Simulation summary

CuPdCaSr (Amm2, No. 38) was studied in r2SCAN meta-GGA, where its formation energy from the elements equals -0.4 eV/atom.
Within r2SCAN+rVV10, glassy Ge$_{13}$Sb$_{7}$Se$_{80}$ (at.%) (remark: a learned potential made the glass) is found to have a harmonic specific heat at 100 K of 0.218 kJ/(kg K), a harmonic specific heat at 150 K of 0.257 kJ/(kg K), a harmonic specific heat at 200 K of 0.276 kJ/(kg K), a harmonic specific heat at 250 K of 0.286 kJ/(kg K), a harmonic specific heat at 300 K of 0.292 kJ/(kg K) and a harmonic specific heat at 400 K of 0.299 kJ/(kg K).
SbRh3 (Pm-3m) was studied in PBEsol+SOC, where its softest optical mode frequency at q = 0 (negative if unstable) equals 122.7 1/cm.
Within PET-OMat-S (machine-learned potential), ordered Cs$_{0.5}$Rb$_{0.5}$InI$_{2}$ (C2, No. 5) is found to have a compression modulus of 7 GPa.
Within r2SCAN meta-GGA, ordered Sr$_{0.6}$Ca$_{0.4}$O (P6$_{3}$/mmc, No. 194) is found to have a formation energy from the elements of -3.0 eV/atom.
Within r2SCAN meta-GGA, Cu substituting for Cd in Mg2Cd2Se3Te (C2) (1 in 8) is found to have a calculated widest DOS gap near the Fermi level E$_{F}$ of 1.545 eV and a calculated occupied-unoccupied gap of 0.124 eV.
K3TlIn2I6 (Cm) was studied in HSE06 hybrid DFT, where its formation energy from the elements equals -1.1 eV/atom.
The Ta self-interstitial in weberite-type TaY$_{3}$O$_{7}$ (C222$_{1}$, No. 20) was studied in r2SCAN with HSE06 band edges, where its 0–0 transition energy for hole capture starting from charge state +1 equals 3.35 eV, its relaxation energy E$_{rel}$ (hole capture, initial charge +1) equals 0.82 eV, its avg. phonon energy (h⁺ capture at q = +1) equals 62 meV, its lower-bound estimate of the Huang–Rhys parameter S for hole trapping in charge state +1 equals 13.3, its classical barrier ΔE$_{b}$ for non-radiative hole capture in the +1 charge state equals 1.94 eV and its peak emission energy E$_{em}$ for hole capture at charge +1 (if radiative) equals 2.53 eV.
Ca$_{0.7}$Si$_{0.3}$O$_{1.3}$ deposited on InP was studied in r2SCAN with hybrid band edges (remark: a learned potential made the glass; this method failed its lab check), where its conduction band offset (Ca$_{0.7}$Si$_{0.3}$O$_{1.3}$ relative to InP) equals 2.895 eV and its valence band offset (barrier for holes) equals 2.113 eV.
A two-dimensional crystal of ordered W$_{0.2}$Mo$_{0.8}$S$_{2}$ (Cm, No. 8) (2 layers) was studied in HSE06+D3(BJ) (remark: doubtful), where its valence band maximum below the vacuum level equals 5.9 eV.
Within r2SCAN with HSE06 band edges, N on O's site in Sr2MgUO6 (P21/c) (site 4e at 0.18 0.21 0.46, in the growth that favours it most) (remark: further charges may be stable) is found to have an energy of defect formation with the Fermi level at the gap centre of 3.67 eV.
CrPdSbO$_{6}$ (P4$_{2}$nm, No. 102) was studied in r2SCAN+U and PBEsol+U (remark: signs depend on the cell's orientation), where its e15 coefficient equals -0.03 C m⁻², its e31 coefficient equals 0.01 C m⁻² and its e33 coefficient equals 0.08 C m⁻².